| Crystal | Space group | System | Method | Result | lab value |
|---|---|---|---|---|---|
| type-d KCuF3 | - | - | r²SCAN, harmonic, at constant volume | harmonic heat capacity CV at 298 K (r2SCAN) 111.5 J/(mol K) | - |
| Ca3Ga3Sn2GeH3 | R3 | - | PET-OMAD-S (machine-learned potential) | average linear CTE at 300 K 19.23 ×10⁻⁶ K⁻¹; average Grüneisen parameter at 300 K 1.449; CP(T = 300 K) 246.8 J/(mol K); absolute entropy at 298.15 K 361.9 J/(mol K) | - |
| ordered AlAs0.25P0.75 | P-43m | - | PET-OMAD-S (machine-learned potential) | average linear CTE at 300 K 2.961 ×10⁻⁶ K⁻¹; average Grüneisen parameter at 300 K 0.420; CP(T = 300 K) 42.26 J/(mol K); absolute entropy at 298.15 K 46.44 J/(mol K) | - |
| SiH3Cl | Cmc2_1 | - | a learned potential, harmonic, on a structure that the potential relaxed and DFT didn't | edge ratio ν_high/ν_low of the lowest-lying vibrational band gap predicted by an ML potential (1 for a gapless spectrum) 3.2; EZP (ML potential) 150.7 meV per atom; harmonic lattice entropy at 298 K from ML force field phonons 108.0 J/(mol K) | - |
| BaNbO2N | P4mm | - | a learned potential, harmonic, on a structure that the potential relaxed and DFT didn't | edge ratio ν_high/ν_low of the lowest-lying vibrational band gap predicted by an ML potential (1 for a gapless spectrum) 1.07; EZP (ML potential) 60.7 meV per atom; harmonic lattice entropy at 298 K from ML force field phonons 111.5 J/(mol K) | - |
| sphalerite (ZnS) | - | under 10 GPa | GGA-PBEsol | average Grüneisen parameter at 300 K 0.287; CP(T = 300 K) 43.58 J/(mol K); absolute entropy at 298.15 K 56.22 J/(mol K) | ZnS (F-43m) at ambient pressure: standard entropy 57.7 J/(mol K) (298 K, more stable of two crystalline forms); ZnS (sphalerite, F-43m) at ambient pressure: heat capacity 11 cal/(mol K) (298 K); ZnS (zincblende, F-43m) at ambient pressure: Grüneisen parameter -0.14 (low-temperature limit, from thermal expansion) |
| CaB2O4-I | - | element: Ca | a learned potential, harmonic, at constant volume, on a structure that the potential relaxed and DFT didn't | harmonic heat capacity at 298 K by a learned potential 102.2 J/(mol K) | heat capacity 103.9 J/(mol K) (298 K) |
| LiSr3TaO6 | R-3c | - | r²SCAN, harmonic, at constant volume | harmonic heat capacity CV at 298 K (r2SCAN) 229 J/(mol K) | - |
| YScInN3 | P3m1 | - | GGA-PBEsol | lowest ω_opt(Γ) (< 0 if imaginary) 104.1 1/cm; average linear CTE at 300 K 9.275 ×10⁻⁶ K⁻¹; linear thermal expansivity normal to the c-axis at 300 K 8.955 ×10⁻⁶ K⁻¹; linear thermal expansion coefficient parallel to the c axis at 300 K 9.915 ×10⁻⁶ K⁻¹; average Grüneisen parameter at 300 K 1.923; CP(T = 300 K) 124.08 J/(mol K) | - |
| Li3AgTe2 | P-4m2 | element: Ag | PET-OMAD, harmonic (on a structure that the potential relaxed and DFT didn't) | edge ratio ν_high/ν_low of the lowest-lying vibrational band gap predicted by an ML potential (1 for a gapless spectrum) 1.73; EZP (ML potential) 32.3 meV per atom; harmonic lattice entropy at 298 K from ML force field phonons 220.2 J/(mol K); harmonic heat capacity at 298 K by a learned potential 138.6 J/(mol K); average vibrational frequency of Ag from a machine-learning potential 71 1/cm; 1D u_rms (Ag, 298 K, ML potential) 0.172 Å | - |
| YLuCo6B4 | P6/mmm | - | GGA-PBEsol | average linear CTE at 300 K 7.501 ×10⁻⁶ K⁻¹; average Grüneisen parameter at 300 K 1.554; CP(T = 300 K) 253.1 J/(mol K); absolute entropy at 298.15 K 269.8 J/(mol K) | - |
| rock-salt CaS | - | - | PET-OMAD-S (machine-learned potential) | average linear CTE at 300 K 12.12 ×10⁻⁶ K⁻¹; average Grüneisen parameter at 300 K 1.286; CP(T = 300 K) 46.78 J/(mol K); absolute entropy at 298.15 K 56.74 J/(mol K) | linear thermal expansion coefficient 14.7 10⁻⁶/K (273 to 1123 K), heat capacity 47.4 J/(mol K) (single crystal, 298 K), standard entropy 56.5 J/(mol K) (B1, 298 K) |